crystal, space group, system, functional, remark, result, expt.
monoclinic Au3AlCl6, C2/m, -, r2SCAN+rVV10, -, volume per atom 22.2 Å³ per atom, -
Fr2SiF6, Fm-3m, -, HSE, -, magnetic moment 0.00 μB per atom, -
hexagonal Ti, P6/mmm, -0.5% uniaxial strain along [1-100], PET-OMAD-S (machine-learned potential), -, E_strain 0.231 meV per atom; uniaxial stress (tension positive) -0.849 GPa, -
Ba3Mg, Pm-3m, -, r²SCAN, -, density 3.55 g/cm3; E_coh 1.90 eV/atom, -
monoclinic HfSnS2Se2, P2/m, "two-dimensional crystal, 2 layers", PBE+D3(BJ), -, energy of cleavage 0.37 J/m², -
monoclinic NiFe5O8, C2/m, -, r2SCANh, -, band gap calculated with the r2SCANh hybrid functional 0.26 eV; difference between the direct and fundamental band gaps (r2SCANh) 0.10 eV, -
BaO, Cmcm, -, r²SCAN, -, formation energy per atom -2.71 eV/atom, "BaO (Fm-3m): formation enthalpy = -554 kJ/mol, or -2.87 eV/atom (298 K)"
orthorhombic KAuSe, Cmcm, -, HSE, -, formation energy per atom -0.82 eV/atom, -
rhombohedral RbOsO3, R-3m, -, "r2SCAN with spin-orbit coupling, self-consistent", -, MAE per unit volume K in r2SCAN with self-consistent spin-orbit coupling -18.03 MJ/m³; self-consistent r2SCAN magnetic anisotropy energy per magnetic atom -8.090 meV, -
"Si: the Si(001) surface with 1 As, 2 P and 2 H added, structure b3f18b", -, -, our DFT code (PBEsol), -, energy relative to the starting structure -2.41 eV, -
tetragonal TiSb2, I4/mcm, "+1.5% biaxial strain in the (001) plane, other dimensions held", GGA-PBEsol, -, average nearest-neighbor distance 2.892 Å; minimum distance from Sb to its nearest neighbors 2.909 Å; distance from antimony to the furthest atom in its first coordination sphere 2.927 Å, -
C15 YIr2, Fd-3m, -, r²SCAN, -, transport spin polarisation P_t (negative for minority spin) 0.0 %; smallest unscreened plasma frequency for any polarisation direction 2.44 eV; maximum plasma frequency over all directions 2.44 eV; electron mean free path–resistivity product λρ_0 26.2 10⁻¹⁶ Ω m²; (ρλ)_min (best transport axis) 26.2 10⁻¹⁶ Ω m²; resistivity–mean free path product along the least favorable axis 26.2 10⁻¹⁶ Ω m², -
orthorhombic Ca3Zn5Ge, Imm2, -, "PBEsol, fully quasi-harmonic", -, "mean linear thermal expansion coefficient at 300 K (full QHA, PBEsol) 23.2 10⁻⁶/K", -
cubic LiLaRuH6, F-43m, -, GGA-PBE, -, magnetic moment 0.00 μB per atom, -
rhombohedral NaCd(NO2)3, R3, -, GW (G₀W₀@r2SCAN), -, calculated bandgap 5.65 eV, -
SrCdAsF, P4/nmm, -, r2SCAN+rVV10, -, density 5.88 g/cm3; formation energy ΔE_cp relative to the most competing phases 16 meV per atom; E_coh 3.89 eV/atom, -
Mo3O8, Cmmm, -, "r2SCAN, harmonic", -, lowest zone-centre optical mode frequency calculated with r2SCAN (negative if imaginary) 68 cm^-1; r2SCAN wavenumber of the highest optical mode at Γ excluding the non-analytical term 869 cm^-1; softest cell-doubling zone-boundary phonon in r2SCAN (imaginary frequencies given as negative) -25 cm^-1; highest r2SCAN phonon frequency 949 cm^-1, -
perovskite SmScO3, -, -, r²SCAN, -, density 6.37 g/cm3; formation energy ΔE_cp relative to the most competing phases -25 meV per atom, -
−2%-strained Pt/Co3/Pd1/Ag1 multilayer, -, -, Quantum ESPRESSO (ultrasoft), -, surface work function 4.71 eV; work of separation of the capping layer 4.12 J/m², -
cubic perovskite CsCdBr3, Pm-3m, -, GGA-PBEsol, without LO-TO splitting, highest-frequency Γ mode without LO–TO splitting 155 cm^-1, -
tetragonal MnNbN, P4/nmm, -, r²SCAN, -, formation energy per atom -0.81 eV/atom, -
Sm2ScV3O12, I41/amd, -, r²SCAN, -, volume per atom 13.3 Å³ per atom, -
rhombohedral TbScS2, R-3m, -, r²SCAN, -, volume per atom 19.4 Å³ per atom, -
tetragonal Cd2SbI, P-4m2, -, r2SCAN+rVV10, -, electron density-of-states effective mass 0.12 m0; minimum directional electron effective mass 0.11 m0; maximum directional electron effective mass 0.16 m0; energy separation to the next conduction band at the CBM 1.52 eV; hole DOS mass 4.12 m0; minimum eigenvalue of the hole effective-mass tensor 0.41 m0, -